Cl7TeTl3 (Cm)
functional: r²SCAN+rVV10
calculated direct band gap with SOC: 2.37 eV

InRbSiTe4 (P2_1/m)
functional: r²SCAN+rVV10
calculated direct band gap with SOC: 0.57 eV

C16H16I2O14Zn2 (C2)
functional: r²SCAN+rVV10
calculated direct band gap with SOC: 3.43 eV

BaCoIO6 (P312)
functional: DFT (r2SCAN)
calculated direct band gap with SOC: 2.06 eV

Ba4SbAsBr2 (P2/m)
functional: r²SCAN+rVV10
calculated direct band gap with SOC: 0.99 eV

C10H10CdI2N10 (P-1)
functional: r²SCAN+rVV10
calculated direct band gap with SOC: 3.48 eV

Cd2HgSSe2 (Cmc2_1)
functional: r²SCAN+rVV10
calculated direct band gap with SOC: 0.59 eV

Ba2F8Th (I4/mmm)
functional: DFT (r2SCAN)
calculated direct band gap with SOC: 7.53 eV